Calculated properties

- La3NiPt (P21/m): r2SCAN meta-GGA energy above hull 35 meV/atom, cohesive energy 5.05 eV/atom, states at Fermi level 0.76 per eV per atom, unenhanced Sommerfeld coefficient 8.90 mJ/(mol K²), density 8.22 g/cm³, formation energy with spin-orbit coupling -0.610 eV/atom
- Au$_2$GeTe$_3$ (No. 36): r²SCAN+rVV10 energy above hull 114 meV/atom, cohesive energy 3.16 eV/atom, states at Fermi level 0.04 per eV per atom, unenhanced Sommerfeld coefficient 0.66 mJ/(mol K²), density 7.86 g/cm³, formation energy with spin-orbit coupling 0.046 eV/atom
- AgCu$_3$ (No. 51): r2SCAN meta-GGA energy above hull 88 meV/atom, cohesive energy 3.55 eV/atom, states at Fermi level 0.27 per eV per atom, unenhanced Sommerfeld coefficient 2.56 mJ/(mol K²), density 9.58 g/cm³
- Gd$_4$SiS$_3$ (No. 139): r2SCAN meta-GGA energy above hull 0.0 meV/atom, cohesive energy 5.66 eV/atom, states at Fermi level 0.37 per eV per atom, unenhanced Sommerfeld coefficient 6.96 mJ/(mol K²), density 6.83 g/cm³
- AuBiO$_3$ (No. 62): r²SCAN+rVV10 isochoric heat capacity (50 K) 27.0 J/(mol K), isochoric heat capacity (100 K) 51.0 J/(mol K), isochoric heat capacity (200 K) 83.5 J/(mol K), isochoric heat capacity (298 K) 101.0 J/(mol K), isochoric heat capacity (600 K) 117.5 J/(mol K), isochoric heat capacity (1000 K) 122.0 J/(mol K)
- CdTi$_8$ (No. 139): PBEsol+DMFT electronic heat capacity coefficient γ 30.978 mJ/(mol K²)
- Ba2Al4Ge3Si (P-4m2): r2SCAN meta-GGA energy above hull 129 meV/atom, cohesive energy 3.81 eV/atom, states at Fermi level 0.35 per eV per atom, unenhanced Sommerfeld coefficient 8.3 mJ/(mol K²), density 4.57 g/cm³
- KPuO2(CO3) (P63/mmc): r2SCAN meta-GGA vibrational entropy (50 K) 20.8 J/(mol K), vibrational entropy (100 K) 60.8 J/(mol K), vibrational entropy (200 K) 130.4 J/(mol K), vibrational entropy (298 K) 182.4 J/(mol K), vibrational entropy (600 K) 292.0 J/(mol K), vibrational entropy (1000 K) 384.8 J/(mol K)
- In$_4$Ni$_2$Mg(10-11) (No. 166), 11.1 Å thick layer: PBEsol+DMFT electronic heat capacity coefficient γ 10.843 mJ/(mol K²)
- IrRh$_4$Cr (No. 65): r2SCAN meta-GGA energy above hull 0.0 meV/atom, cohesive energy 5.53 eV/atom, states at Fermi level 0.88 per eV per atom, unenhanced Sommerfeld coefficient 12.42 mJ/(mol K²), density 13.31 g/cm³, formation energy with spin-orbit coupling -0.134 eV/atom
- V$_3$Si$_5$C$_8$ (No. 156): PBEsol+DMFT electronic heat capacity coefficient γ 18.61 mJ/(mol K²)
- Ag6Zn3Al2 (R-3m): r2SCAN meta-GGA energy above hull 39 meV/atom, cohesive energy 2.64 eV/atom, states at Fermi level 0.30 per eV per atom, unenhanced Sommerfeld coefficient 7.8 mJ/(mol K²), density 8.41 g/cm³
- BaLiPO$_4$ (No. 173): r²SCAN, harmonic ratio of the lowest phonon gap's upper edge to its lower (1 if there is no gap) by r2SCAN 1.39, zero-point energy by r2SCAN 82.2 meV per atom, vibrational entropy at 298 K by r2SCAN 140.7 J/(mol K)
- CuPt$_4$Y$_2$Sb$_3$ (No. 115): r2SCAN meta-GGA energy above hull 182 meV/atom, cohesive energy 5.03 eV/atom, states at Fermi level 0.45 per eV per atom, unenhanced Sommerfeld coefficient 10.6 mJ/(mol K²), density 11.12 g/cm³, formation energy with spin-orbit coupling -0.750 eV/atom
- Hf2VMoGa2 (P-4m2): PBEsol+DMFT electronic heat capacity coefficient γ 9.216 mJ/(mol K²)
- MgYb$_2$Si$_2$ (No. 127): r2SCAN meta-GGA energy above hull 17 meV/atom, cohesive energy 3.62 eV/atom, states at Fermi level 1.47 per eV per atom, unenhanced Sommerfeld coefficient 17.35 mJ/(mol K²), density 6.52 g/cm³, formation energy with spin-orbit coupling -0.629 eV/atom
- MgAl2 (Fd-3m): r2SCAN meta-GGA energy above hull 1 meV/atom, cohesive energy 2.97 eV/atom, states at Fermi level 0.33 per eV per atom, unenhanced Sommerfeld coefficient 2.34 mJ/(mol K²), density 2.36 g/cm³
- CuNiSc(1 1 0) (No. 107), 6.8 Å thick layer: PBEsol+DMFT electronic heat capacity coefficient γ 5.010 mJ/(mol K²)
- Sc6AgGa5 (Cmmm): r2SCAN meta-GGA energy above hull 34 meV/atom, cohesive energy 4.03 eV/atom, states at Fermi level 0.52 per eV per atom, unenhanced Sommerfeld coefficient 14.6 mJ/(mol K²), density 5.31 g/cm³
- CdCoRhTi (No. 216): PBEsol+DMFT electronic heat capacity coefficient γ 2.604 mJ/(mol K²)
- NbKS$_2$ (No. 194): r2SCAN meta-GGA vibrational entropy (50 K) 6.0 J/(mol K), vibrational entropy (100 K) 27.2 J/(mol K), vibrational entropy (200 K) 70.8 J/(mol K), vibrational entropy (298 K) 104.4 J/(mol K), vibrational entropy (600 K) 170.0 J/(mol K), vibrational entropy (1000 K) 220.0 J/(mol K)
- In$_2$Rh$_3$Mg$_2$ (No. 166): r2SCAN meta-GGA energy above hull 107 meV/atom, cohesive energy 3.96 eV/atom, states at Fermi level 0.39 per eV per atom, unenhanced Sommerfeld coefficient 6.44 mJ/(mol K²), density 7.91 g/cm³
- ordered W$_{0.25}$Mo$_{0.75}$ (No. 12): r2SCAN meta-GGA energy above hull 2 meV/atom, cohesive energy 6.22 eV/atom, states at Fermi level 0.49 per eV per atom, unenhanced Sommerfeld coefficient 1.17 mJ/(mol K²), density 12.47 g/cm³, formation energy with spin-orbit coupling 0.004 eV/atom
- Rb2CuTaS4 (Fddd): r²SCAN+rVV10 vibrational entropy (50 K) 52.8 J/(mol K), vibrational entropy (100 K) 125.6 J/(mol K), vibrational entropy (200 K) 229.6 J/(mol K), vibrational entropy (298 K) 300.0 J/(mol K), vibrational entropy (600 K) 433.6 J/(mol K), vibrational entropy (1000 K) 534.4 J/(mol K)
- AgBaP (No. 187): DFT (PBEsol) entropy at 298.15 K 119.97 J/(mol K)
- ScCrPd4Ga2 (P4/mmm): r2SCAN meta-GGA energy above hull 47 meV/atom, cohesive energy 4.35 eV/atom, states at Fermi level 0.28 per eV per atom, unenhanced Sommerfeld coefficient 5.28 mJ/(mol K²), density 9.08 g/cm³
- ordered AlSb$_{0.75}$As$_{0.25}$ (No. 215): r²SCAN+rVV10 isochoric heat capacity (50 K) 13.8 J/(mol K), isochoric heat capacity (100 K) 26.4 J/(mol K), isochoric heat capacity (200 K) 40.2 J/(mol K), isochoric heat capacity (298 K) 45.0 J/(mol K), isochoric heat capacity (600 K) 48.6 J/(mol K), isochoric heat capacity (1000 K) 49.4 J/(mol K)
- In$_4$PtIrSc$_2$ (No. 38): r2SCAN meta-GGA energy above hull 38 meV/atom, cohesive energy 4.48 eV/atom, states at Fermi level 0.43 per eV per atom, unenhanced Sommerfeld coefficient 8.08 mJ/(mol K²), density 9.46 g/cm³, formation energy with spin-orbit coupling -0.662 eV/atom
- Nb2Ru7Co3 (Pm): PBEsol+DMFT electronic heat capacity coefficient γ 38.45 mJ/(mol K²)
- GaPd$_2$SrSb (No. 129): r2SCAN meta-GGA energy above hull 59 meV/atom, cohesive energy 3.89 eV/atom, states at Fermi level 0.59 per eV per atom, unenhanced Sommerfeld coefficient 6.95 mJ/(mol K²), density 7.56 g/cm³, formation energy with spin-orbit coupling -0.807 eV/atom
- Ti$_4$AgSe$_8$ (No. 166): r2SCAN meta-GGA energy above hull 36 meV/atom, cohesive energy 4.38 eV/atom, states at Fermi level 0.37 per eV per atom, unenhanced Sommerfeld coefficient 11.3 mJ/(mol K²), density 5.06 g/cm³
- Zn$_4$PtPd$_3$La$_2$ (No. 115): r2SCAN meta-GGA energy above hull 45 meV/atom, cohesive energy 3.89 eV/atom, states at Fermi level 0.48 per eV per atom, unenhanced Sommerfeld coefficient 11.4 mJ/(mol K²), density 9.08 g/cm³, formation energy with spin-orbit coupling -0.713 eV/atom